Computed values

With r²SCAN, we obtain for KBS2O8 (space group #130) (300 K) an a-axis phonon thermal conductivity κ_ph of 0.97 W/mK, a κ_lat (b axis) of 0.97 W/mK and a κ_L along c of 3.9 W/mK.

With r²SCAN, we obtain for wurtz-stannite CdLi2GeO4 (600 K) an a-axis phonon thermal conductivity κ_ph of 4.7 W/mK, a κ_lat (b axis) of 2.1 W/mK and a κ_L along c of 3.0 W/mK.

With r²SCAN, we obtain for SnTiO4 (space group #119) (600 K) a lattice thermal conductivity of 4.4 W/mK, a κ_lat without phonon-isotope scattering of 4.5 W/mK, a lattice thermal conductivity of a polycrystal with 100 nm grains of 3.8 W/mK, a lattice thermal diffusivity α_L of 1.5 mm²/s, a constant-volume volumetric heat capacity ρc_v of 3.01 MJ/(m³ K) and an anharmonic phonon linewidth as a percentage of phonon frequency (weighted by heat capacity) of 7.1.

Calculations on SnIn2ZnP4 (space group #121) (600 K) with r²SCAN yield an a-axis phonon thermal conductivity κ_ph of 15 W/mK, a κ_lat (b axis) of 15 W/mK and a κ_L along c of 16 W/mK.

Calculations on Hf2TiNi2Pd2As4 (space group Pm) (at 600 K) with r²SCAN (remark: metallic, and in good metals electrons carry most of the heat; the lattice part leaves out scattering by electrons, so may be too high) yield a lattice thermal conductivity of 2.2 W/mK, a κ_lat without phonon-isotope scattering of 2.2 W/mK, a lattice thermal conductivity of a polycrystal with 100 nm grains of 1.6 W/mK, a lattice thermal diffusivity α_L of 0.87 mm²/s, a constant-volume volumetric heat capacity ρc_v of 2.49 MJ/(m³ K) and an anharmonic phonon linewidth as a percentage of phonon frequency (weighted by heat capacity) of 3.0.

Calculations on wurtzite BeO (600 K) with r²SCAN yield an a-axis phonon thermal conductivity κ_ph of 140 W/mK, a κ_lat (b axis) of 140 W/mK and a κ_L along c of 140 W/mK.

Calculations on Ba2Zn2As3 (space group C2/m) (at 300 K) with r2SCAN+rVV10 yield an a-axis phonon thermal conductivity κ_ph of 1.7 W/mK, a κ_lat (b axis) of 2.4 W/mK and a κ_L along c of 1.6 W/mK.

With r²SCAN, we obtain for CuSm3SiS7 (space group #173) (600 K) an a-axis phonon thermal conductivity κ_ph of 1.2 W/mK, a κ_lat (b axis) of 1.2 W/mK and a κ_L along c of 1.6 W/mK.

With r2SCAN+U, we obtain for MgTaMoO6 (space group P42nm) (at 300 K) a lattice thermal conductivity of 3.3 W/mK, a κ_lat without phonon-isotope scattering of 3.3 W/mK, a lattice thermal conductivity of a polycrystal with 100 nm grains of 2.7 W/mK, a lattice thermal diffusivity α_L of 1.2 mm²/s, a constant-volume volumetric heat capacity ρc_v of 2.76 MJ/(m³ K) and an anharmonic phonon linewidth as a percentage of phonon frequency (weighted by heat capacity) of 5.5.

Calculations on Sc2SrBa2O6 (space group #139) (600 K) with r²SCAN yield a lattice thermal conductivity of 2.2 W/mK, a κ_lat without phonon-isotope scattering of 2.2 W/mK, a lattice thermal conductivity of a polycrystal with 100 nm grains of 1.9 W/mK, a lattice thermal diffusivity α_L of 0.89 mm²/s, a constant-volume volumetric heat capacity ρc_v of 2.47 MJ/(m³ K) and an anharmonic phonon linewidth as a percentage of phonon frequency (weighted by heat capacity) of 5.8.

With r²SCAN, we obtain for Ca3Al2As4 (space group C2/c) (at 300 K) a lattice thermal conductivity of 2.1 W/mK, a κ_lat without phonon-isotope scattering of 2.1 W/mK, a lattice thermal conductivity of a polycrystal with 100 nm grains of 1.6 W/mK, a lattice thermal diffusivity α_L of 1.3 mm²/s, a constant-volume volumetric heat capacity ρc_v of 1.59 MJ/(m³ K) and an anharmonic phonon linewidth as a percentage of phonon frequency (weighted by heat capacity) of 1.8.

Calculations on TiHf2Ba3O9 (space group #164) (600 K) with r²SCAN yield a lattice thermal conductivity of 3.2 W/mK, a κ_lat without phonon-isotope scattering of 3.2 W/mK, a lattice thermal conductivity of a polycrystal with 100 nm grains of 2.7 W/mK, a lattice thermal diffusivity α_L of 1.1 mm²/s, a constant-volume volumetric heat capacity ρc_v of 2.82 MJ/(m³ K) and an anharmonic phonon linewidth as a percentage of phonon frequency (weighted by heat capacity) of 5.1.

Calculations on BiZnSr2Sb (space group #36) (600 K) with r2SCAN+rVV10 yield an a-axis phonon thermal conductivity κ_ph of 0.82 W/mK, a κ_lat (b axis) of 0.49 W/mK and a κ_L along c of 0.56 W/mK.

With r2SCAN+U, we obtain for PdCr2O6 (space group Pnnm) (at 300 K) an a-axis phonon thermal conductivity κ_ph of 19 W/mK, a κ_lat (b axis) of 37 W/mK and a κ_L along c of 33 W/mK.

With r²SCAN, we obtain for ordered Hf0.5Zr0.5O2 (space group #4) (600 K) an a-axis phonon thermal conductivity κ_ph of 4.4 W/mK, a κ_lat (b axis) of 5.1 W/mK and a κ_L along c of 4.1 W/mK.

With r2SCAN+rVV10, we obtain for NbTaAg6S8 (space group #115) (300 K) an a-axis phonon thermal conductivity κ_ph of 1.5 W/mK, a κ_lat (b axis) of 1.5 W/mK and a κ_L along c of 1.5 W/mK.